Computed values

With HSE06+SOC, we obtain for p-type conduction in ordered ZnTe₀.₅S₀.₅ (No. 8) a maximum S²σ/τ at 300 K of 13 ×10¹⁰ W/(m K² s), a maximum S²σ/τ at 600 K of 27 ×10¹⁰ W/(m K² s) and a maximum S²σ/τ at 900 K of 37 ×10¹⁰ W/(m K² s).
Calculations on p-type conduction in BaTiN₂ (No. 129) with HSE06+SOC yield a maximum S²σ/τ at 300 K of 30 ×10¹⁰ W/(m K² s), a maximum S²σ/τ at 600 K of 61 ×10¹⁰ W/(m K² s) and a maximum S²σ/τ at 900 K of 95 ×10¹⁰ W/(m K² s).
With HSE06+SOC, we obtain for electrons in Al(IO3)3 (P63) a maximum S²σ/τ at 300 K of 3.7 ×10¹⁰ W/(m K² s), a maximum S²σ/τ at 600 K of 7.5 ×10¹⁰ W/(m K² s) and a maximum S²σ/τ at 900 K of 9.4 ×10¹⁰ W/(m K² s).
With HSE06+SOC, we obtain for n-type conduction in ZnAl₂GeN₄ (No. 121) a maximum PF/τ at 600 K with a Seebeck coefficient of at least 100 μV/K in magnitude of 6.2 ×10¹⁰ W/(m K² s) and a maximum PF/τ at 900 K with a Seebeck coefficient of at least 100 μV/K in magnitude of 15 ×10¹⁰ W/(m K² s).